Computed values

- rhombohedral Ag15 In2 La2 (R-3m): r²SCAN electrons per atom (filled shells, La 5d) 2.2, band centre from the Fermi level (filled shells, La 5d) -2.15 eV, electrons per atom (filled shells, La 4f) 0.1, band centre from the Fermi level (filled shells, La 4f) -2.08 eV, electrons per atom (filled shells, Ag 4d) 9.8, band centre from the Fermi level (filled shells, Ag 4d) -4.86 eV
- NaNpTe2O8 (P-1): r²SCAN electrons per atom (filled shells, Te 5p) 1.8, band centre from the valence band top (filled shells, Te 5p) -4.26 eV, electrons per atom (filled shells, O 2p) 4.7, band centre from the valence band top (filled shells, O 2p) -2.76 eV